## orthorhombic InScBa2O5 in Ima2
r2SCAN meta-GGA results
volume of the conventional unit cell: 595.1 Å³
number of atoms in the cell: 36

## monoclinic K2N2F in C2/m
BLYP results
unit cell volume: 199.0 Å³
number of formula units Z: 2

## trigonal PbCaSO6 in P312
HISS+SOC results
cell volume: 108.7 Å³
number of formula units Z: 1
volume per atom: 12.08 Å³

## orthorhombic ZnSc2N in Cmcm
r²SCAN+rVV10 results
volume of the unit cell (Z = 4): 238.7 Å³

## orthorhombic Re3B in Cmcm
r²SCANh results
volume of the unit cell: 195.4 Å³
number of atoms in the cell: 16

## tetragonal Bi2NdO4Br in P4/mmm
r2SCAN meta-GGA results
unit cell volume (8 atoms): 145.4 Å³

## monoclinic ordered PtGe0.5Si0.5 in P2_1/m
PET-OMat-S (machine-learned potential) results
unit cell volume (8 atoms): 128.8 Å³

## L11 CuNi
DFT (PBEsol) results
unit cell volume (hexagonal axes): 64.53 Å³
number of atoms in the cell: 6